Calculated properties

We ran r2SCAN on Bi₂Mn₃Se₂ (C2/m) and found that its electrons per atom (filled shells, Mn 3d) is 5.5, its band centre from the Fermi level (filled shells, Mn 3d) is -3.72 eV, its electrons per atom (filled shells, Bi 6s) is 1.9, its band centre from the Fermi level (filled shells, Bi 6s) is -11.28 eV, its electrons per atom (filled shells, Bi 6p) is 3.6 and its band centre from the Fermi level (filled shells, Bi 6p) is -2.92 eV.

We ran r2SCAN on InMg₃Rh₂ (Cmmm) and found that its electrons per atom (filled shells, Rh 4d) is 8.8, its band centre from the Fermi level (filled shells, Rh 4d) is -2.12 eV, its electrons per atom (filled shells, In 5s) is 1.3, its band centre from the Fermi level (filled shells, In 5s) is -6.54 eV, its electrons per atom (filled shells, In 5p) is 2.9 and its band centre from the Fermi level (filled shells, In 5p) is -3.23 eV.

When Ag₄In₃Sn₂ (C2/m) is calculated with r2SCAN, the electrons per atom (filled shells, Sn 5s) is 1.6, the band centre from the Fermi level (filled shells, Sn 5s) is -7.02 eV, the electrons per atom (filled shells, Sn 5p) is 2.7 and the band centre from the Fermi level (filled shells, Sn 5p) is -3.03 eV.

We ran r2SCAN+rVV10 on C₁₆H₁₂N₄O₂S (P-1) and found that its electrons per atom (filled shells, N 2p) is 2.9, its band centre from the valence band top (filled shells, N 2p) is -5.55 eV, its electrons per atom (filled shells, S 3p) is 3.1 and its band centre from the valence band top (filled shells, S 3p) is -5.06 eV.

When MnZr(AsO4)2 (I-4m2) is calculated with r2SCAN+U, the electrons per atom (filled shells, As 4p) is 1.2, the band centre from the valence band top (filled shells, As 4p) is -5.92 eV, the electrons per atom (filled shells, O 2p) is 5.0 and the band centre from the valence band top (filled shells, O 2p) is -3.60 eV.

When LuO₇P₂Rb (P2₁/c) is calculated with r2SCAN, the electrons per atom (filled shells, Rb 4p) is 6.0, the band centre from the valence band top (filled shells, Rb 4p) is -8.53 eV, the electrons per atom (filled shells, Lu 5d) is 1.2, the band centre from the valence band top (filled shells, Lu 5d) is -3.45 eV, the electrons per atom (filled shells, Lu 4f) is 14 and the band centre from the valence band top (filled shells, Lu 4f) is -1.29 eV.

When C₁₁H₁₀AgF₃N₆O₃S (P-1) is calculated with r2SCAN+rVV10, the electrons per atom (filled shells, Ag 4d) is 9.9, the band centre from the valence band top (filled shells, Ag 4d) is -1.31 eV, the electrons per atom (filled shells, C 2p) is 2.7, the band centre from the valence band top (filled shells, C 2p) is -5.30 eV, the electrons per atom (filled shells, O 2p) is 4.8 and the band centre from the valence band top (filled shells, O 2p) is -3.52 eV.

We ran r2SCAN+rVV10 on LiSrPuSe3 (P21/m) and found that its electrons per atom (filled shells, Pu 6d) is 2.1, its electrons per atom (filled shells, Pu 5f) is 5.3, its band centre from the valence band top (filled shells, Pu 5f) is -0.88 eV, its electrons per atom (filled shells, Se 4p) is 4.9 and its band centre from the valence band top (filled shells, Se 4p) is -2.64 eV.

When Y2SiBr2 (R-3m) is calculated with r2SCAN+rVV10, the electrons per atom (filled shells, Y 4d) is 1.9, the electrons per atom (filled shells, Si 3p) is 3.3, the band centre from the valence band top (filled shells, Si 3p) is -1.29 eV, the electrons per atom (filled shells, Br 4p) is 5.4 and the band centre from the valence band top (filled shells, Br 4p) is -4.40 eV.

When KCoTiSe3 (P21/m) is calculated with r2SCAN, the electrons per atom (filled shells, Se 4p) is 4.8 and the band centre from the valence band top (filled shells, Se 4p) is -3.29 eV.

We ran r2SCAN on Au₂BiGa (C2/m) and found that its electrons per atom (filled shells, Au 5d) is 9.6, its band centre from the Fermi level (filled shells, Au 5d) is -4.84 eV, its electrons per atom (filled shells, Ga 4s) is 1.5, its band centre from the Fermi level (filled shells, Ga 4s) is -6.25 eV, its electrons per atom (filled shells, Ga 4p) is 2.1 and its band centre from the Fermi level (filled shells, Ga 4p) is -3.98 eV.

We ran r2SCAN on Au₂SnZn (P2₁/m) and found that its electrons per atom (filled shells, Sn 5p) is 2.7 and its band centre from the Fermi level (filled shells, Sn 5p) is -3.65 eV.